Simulation summary

YVPt₆ (#123) | r²SCAN | states at the Fermi level per eV per atom of its element (Y 4d) 0.10 | states at the Fermi level per eV per atom of its element (V 3d) 1.02 | states at the Fermi level per eV per atom of its element (Pt 5d) 0.57
LaIrCuZn (#160) | r²SCAN | states at the Fermi level per eV per atom of its element (La 5d) 0.71 | states at the Fermi level per eV per atom of its element (La 4f) 0.085 | states at the Fermi level per eV per atom of its element (Ir 5d) 0.47 | states at the Fermi level per eV per atom of its element (Cu 3d) 0.086 | states at the Fermi level per eV per atom of its element (Zn 3d) 0.017
Hf₆PtSb₂ (#189) | r²SCAN | states at the Fermi level per eV per atom of its element (Hf 5d) 0.63 | states at the Fermi level per eV per atom of its element (Pt 5d) 0.17 | states at the Fermi level per eV per atom of its element (Sb 5s) 0.006 | states at the Fermi level per eV per atom of its element (Sb 5p) 0.049
HfAl₂Si (#63) | r²SCAN | states at the Fermi level per eV per atom of its element (Hf 5d) 0.44 | states at the Fermi level per eV per atom of its element (Al 3p) 0.13 | states at the Fermi level per eV per atom of its element (Si 3p) 0.18
Pd₁₃Ga₅ (#12) | r²SCAN | states at the Fermi level per eV per atom of its element (Pd 4d) 0.19 | states at the Fermi level per eV per atom of its element (Ga 4s) 0.067 | states at the Fermi level per eV per atom of its element (Ga 4p) 0.21
Y₂MgZrN (#123) | r²SCAN | states at the Fermi level per eV per atom of its element (Y 4d) 0.75 | states at the Fermi level per eV per atom of its element (Zr 4d) 1.10 | states at the Fermi level per eV per atom of its element (N 2p) 0.046
K₄Sc₃US₈ (#166) | r²SCAN | states at the Fermi level per eV per atom of its element (Sc 3d) 0.14 | states at the Fermi level per eV per atom of its element (U 6d) 0.096 | states at the Fermi level per eV per atom of its element (U 5f) 0.58 | states at the Fermi level per eV per atom of its element (S 3p) 0.018
LaIrZnAl (#160) | r²SCAN | states at the Fermi level per eV per atom of its element (La 5d) 0.67 | states at the Fermi level per eV per atom of its element (La 4f) 0.072 | states at the Fermi level per eV per atom of its element (Ir 5d) 0.35 | states at the Fermi level per eV per atom of its element (Zn 3d) 0.011 | states at the Fermi level per eV per atom of its element (Al 3p) 0.44
Re3Ge7 (Cmcm) | r²SCAN | states at the Fermi level per eV per atom of its element (Re 5d) 0.32 | states at the Fermi level per eV per atom of its element (Ge 4s) 0.020 | states at the Fermi level per eV per atom of its element (Ge 4p) 0.058
Ba₅ZnIn₂ (#55) | r²SCAN | states at the Fermi level per eV per atom of its element (Ba 5d) 0.52 | states at the Fermi level per eV per atom of its element (Zn 3d) 0.005 | states at the Fermi level per eV per atom of its element (In 5s) 0.022 | states at the Fermi level per eV per atom of its element (In 5p) 0.62
Mn₃O₅F (#12) | r²SCAN+U | states at the Fermi level per eV per atom of its element (Mn 3d) 0.25 | states at the Fermi level per eV per atom of its element (O 2p) 0.071 | states at the Fermi level per eV per atom of its element (F 2p) 0.061
Ba₂RuIrSi₂ (#115) | r²SCAN+rVV10 | states at the Fermi level per eV per atom of its element (Ba 5d) 0.60 | states at the Fermi level per eV per atom of its element (Ru 4d) 0.46 | states at the Fermi level per eV per atom of its element (Ir 5d) 0.23 | states at the Fermi level per eV per atom of its element (Si 3p) 0.23
Ti₃Co₂Zn₃ (#189) | r²SCAN | states at the Fermi level per eV per atom of its element (Ti 3d) 0.84 | states at the Fermi level per eV per atom of its element (Co 3d) 0.30 | states at the Fermi level per eV per atom of its element (Zn 3d) 0.014
Ba₄S₃ (#166) | r²SCAN+rVV10 | states at the Fermi level per eV per atom of its element (Ba 5d) 0.42 | states at the Fermi level per eV per atom of its element (S 3p) 0.020
YPt₄Ga₂ (#136) | r²SCAN | states at the Fermi level per eV per atom of its element (Y 4d) 0.40 | states at the Fermi level per eV per atom of its element (Pt 5d) 0.25 | states at the Fermi level per eV per atom of its element (Ga 4s) 0.052 | states at the Fermi level per eV per atom of its element (Ga 4p) 0.25
Sc₆Bi₂Sb₃Te (#12) | r²SCAN+rVV10 | states at the Fermi level per eV per atom of its element (Te 5p) 0.051
Ba2Cu3RhF12 (R-3m) | r²SCAN+U | states at the Fermi level per eV per atom of its element (Ba 5d) 0.030 | states at the Fermi level per eV per atom of its element (Cu 3d) 2.07 | states at the Fermi level per eV per atom of its element (Rh 4d) 0.008 | states at the Fermi level per eV per atom of its element (F 2p) 0.14
Zn₂GaAl (#123) | r²SCAN | states at the Fermi level per eV per atom of its element (Zn 3d) 0.013 | states at the Fermi level per eV per atom of its element (Ga 4s) 0.093 | states at the Fermi level per eV per atom of its element (Ga 4p) 0.30 | states at the Fermi level per eV per atom of its element (Al 3p) 0.26
Cu₁₅AuAl₄ (#123) | r²SCAN | states at the Fermi level per eV per atom of its element (Cu 3d) 0.11 | states at the Fermi level per eV per atom of its element (Au 5d) 0.091 | states at the Fermi level per eV per atom of its element (Al 3p) 0.52
VRh₆Sb (#123) | r²SCAN | states at the Fermi level per eV per atom of its element (V 3d) 0.61 | states at the Fermi level per eV per atom of its element (Rh 4d) 0.51 | states at the Fermi level per eV per atom of its element (Sb 5s) 0.014 | states at the Fermi level per eV per atom of its element (Sb 5p) 0.17
Y₂Zn₅Ga (#63) | r²SCAN | states at the Fermi level per eV per atom of its element (Y 4d) 0.91 | states at the Fermi level per eV per atom of its element (Zn 3d) 0.010 | states at the Fermi level per eV per atom of its element (Ga 4s) 0.017 | states at the Fermi level per eV per atom of its element (Ga 4p) 0.53
SrAu₃In₃ (#59) | r²SCAN | states at the Fermi level per eV per atom of its element (Sr 4d) 0.33 | states at the Fermi level per eV per atom of its element (Au 5d) 0.073 | states at the Fermi level per eV per atom of its element (In 5s) 0.091 | states at the Fermi level per eV per atom of its element (In 5p) 0.39
Sr₆Au₃N (#14) | r²SCAN | states at the Fermi level per eV per atom of its element (Sr 4d) 0.42 | states at the Fermi level per eV per atom of its element (Au 5d) 0.020 | states at the Fermi level per eV per atom of its element (N 2p) 0.17
V₆FeCo (#123) | r²SCAN | states at the Fermi level per eV per atom of its element (V 3d) 0.50 | states at the Fermi level per eV per atom of its element (Fe 3d) 0.35 | states at the Fermi level per eV per atom of its element (Co 3d) 0.31
BaPtGaAl₂ (#107) | r²SCAN | states at the Fermi level per eV per atom of its element (Ba 5d) 0.44 | states at the Fermi level per eV per atom of its element (Pt 5d) 0.21 | states at the Fermi level per eV per atom of its element (Ga 4s) 0.032 | states at the Fermi level per eV per atom of its element (Ga 4p) 0.40 | states at the Fermi level per eV per atom of its element (Al 3p) 0.34
YMgZr2Ir4 (R-3m) | r²SCAN | states at the Fermi level per eV per atom of its element (Y 4d) 0.15 | states at the Fermi level per eV per atom of its element (Zr 4d) 0.31 | states at the Fermi level per eV per atom of its element (Ir 5d) 0.44
Hf6FeRh5 (Cmmm) | r²SCAN | states at the Fermi level per eV per atom of its element (Hf 5d) 0.60 | states at the Fermi level per eV per atom of its element (Fe 3d) 0.33 | states at the Fermi level per eV per atom of its element (Rh 4d) 0.60
Sc₂PtZn (#225) | r²SCAN | states at the Fermi level per eV per atom of its element (Sc 3d) 0.59 | states at the Fermi level per eV per atom of its element (Pt 5d) 0.19 | states at the Fermi level per eV per atom of its element (Zn 3d) 0.012
SrCr₆S₈ (#148) | r²SCAN | states at the Fermi level per eV per atom of its element (Sr 4d) 0.013 | states at the Fermi level per eV per atom of its element (Cr 3d) 0.16 | states at the Fermi level per eV per atom of its element (S 3p) 0.032
SrNi₂Zn₂ (#139) | r²SCAN | states at the Fermi level per eV per atom of its element (Sr 4d) 0.31 | states at the Fermi level per eV per atom of its element (Ni 3d) 0.59 | states at the Fermi level per eV per atom of its element (Zn 3d) 0.007
LiNpZrSe₄ (#74) | r²SCAN+rVV10 | states at the Fermi level per eV per atom of its element (Np 6d) 0.022 | states at the Fermi level per eV per atom of its element (Np 5f) 0.32 | states at the Fermi level per eV per atom of its element (Zr 4d) 0.12 | states at the Fermi level per eV per atom of its element (Se 4p) 0.023
Y₁₀Ge₃As₃ (#189) | r²SCAN | states at the Fermi level per eV per atom of its element (Y 4d) 0.81 | states at the Fermi level per eV per atom of its element (Ge 4s) 0.005 | states at the Fermi level per eV per atom of its element (Ge 4p) 0.078 | states at the Fermi level per eV per atom of its element (As 4s) 0.005 | states at the Fermi level per eV per atom of its element (As 4p) 0.055